Calculated properties

DFT-LDA run on MnCuAl2 [P4/mmm] (remark: other calculations of this phase find no net moment) finished: magnetic moment = 2.10 μB/formula unit
r2SCAN meta-GGA run on Li2 Mg1 Pb3 [No. 123] finished: magnetic moment = 0.00 μB/formula unit
r2SCAN+rVV10 run on copper antimony ditelluride [No. 62] finished: magnetic moment = 0.00 μB/formula unit
r2SCAN meta-GGA run on Li3 O6 Sb1 Zn2 [No. 12] finished: magnetic moment = 0.00 μB/formula unit
HSE06 hybrid DFT run on Al1 Cr1 O6 V2 [No. 146] (remark: the magnetic order is undecided) finished: magnetic moment = 3.0 μB/formula unit
OFR2 run on Co7Pt [Fm-3m] finished: magnetic moment = 12.07 μB/formula unit
r2SCAN meta-GGA run on Cu4Si5O12 [I-4] finished: magnetic moment = 0.00 μB/formula unit
r2SCAN+rVV10 run on Ba1 N1 O2 V1 [No. 8] finished: magnetic moment = 0.00 μB/formula unit
HSEsol run on Ba1 Sn2 [No. 164] finished: magnetic moment = 0.00 μB/formula unit
r2SCAN+rVV10 run on NaOH [P21] finished: magnetic moment = 0.00 μB/formula unit
r2SCAN+U run on O6 Ta2 Ti1 [No. 12] finished: magnetic moment = 0.00 μB/formula unit
AM05 run on alpha-Li2IrO3 [C2/m] finished: magnetic moment = 0.00 μB/formula unit
DFT (PBE) run on Au2 Ti1 [No. 139] finished: magnetic moment = 0.33 μB/formula unit
r2SCAN meta-GGA run on K2SrP4O12 [I-4] finished: magnetic moment = 0.00 μB/formula unit
DFT (PBEsol) run on Fe2 Mo1 Ni1 Ta2 [No. 12] (remark: another spin order may be lower) finished: magnetic moment = 0.79 μB/formula unit
r2SCAN+rVV10 run on senarmontite (antimony trioxide) finished: magnetic moment = 0.00 μB/formula unit
r2SCAN meta-GGA run on Be3 Co2 Ni6 Si4 Zn1 [No. 216] finished: magnetic moment = 0.00 μB/formula unit
r2SCAN+rVV10 run on Ag1 F1 Po1 Sr1 [No. 129] finished: magnetic moment = 0.00 μB/formula unit
PBEsol+SOC run on Ag1 Tb1 Te2 [No. 113] (remark: not the ground state) finished: magnetic moment = 5.92 μB/formula unit
r2SCAN meta-GGA run on PbCu3O4 [Pc] (remark: another spin order may be lower) finished: magnetic moment = 1.65 μB/formula unit
DFT (PBE) run on Cs2 Li1 S4 Sb1 [No. 5] finished: magnetic moment = 0.00 μB/formula unit
DFT-LDA run on UAg2Tl2Se4 [C2/m] (remark: other calculations of this phase find no net moment) finished: magnetic moment = 1.99 μB/formula unit
AM05 run on Fe2 Sn1 [No. 194] (remark: another spin order may be lower) finished: magnetic moment = 4.19 μB/formula unit
HSE06 hybrid DFT run on LuBiO4 [P4/nbm] finished: magnetic moment = 0.00 μB/formula unit